Simulation summary

| Crystal | Symmetry | Method | Result |
|---|---|---|---|
| hafnium tin sulfide HfSnS₄ | Imma | PET-OMat-S (machine-learned potential) | cell volume (Z = 4) 575.6 Å³ |
| rubidium copper oxide Rb₅CuO₃ | Immm | r2SCAN+rVV10 | cell volume 433.6 Å³; number of formula units Z 2; volume per atom 24.09 Å³ |
| BiAlSb2 | P-4m2 | DFT (PBEsol) | cell volume 141.6 Å³; number of atoms in the cell 4 |
| CaTeO₄ | P2/c | hybrid DFT (HSE06) | cell volume (12 atoms) 158.0 Å³ |